We ran r2SCAN meta-GGA on BiZnVO5 (P21/c, #14) and found that its elastic shear modulus is 33.9 GPa, its modulus of elasticity in tension is 88.1 GPa, its Poisson's ratio σ is 0.30, its D_calc is 6.03 g cm⁻³, its bulk modulus of elasticity is 72.6 GPa and its universal anisotropy index A^U is 0.30. We ran r2SCAN meta-GGA on CrAl2(0 0 1) (Pnma, #62) (outermost layer Al, subsurface Cr) and found that its specific surface energy is 1.7 J/m². We ran r2SCAN meta-GGA on olshanskyite (Ca2[B3O3(OH)6](OH)·3H2O) and found that its elastic constant C11 is 85.9 GPa, its elastic constant C12 is 28.9 GPa, its elastic constant C13 is 28.0 GPa, its elastic constant C22 is 104 GPa, its elastic constant C23 is 27.1 GPa and its elastic constant C33 is 126 GPa. We ran PBEsol+DMFT on NiSb4Te7 (P-3m1, #164) (pressurized to 4 GPa) and found that its largest paramagnetic-state d-shell local moment at long times is 0.455 Bohr magnetons, its largest instantaneous d-shell moment m_inst is 1.008 Bohr magnetons and its mass enhancement m*/m is 1.550.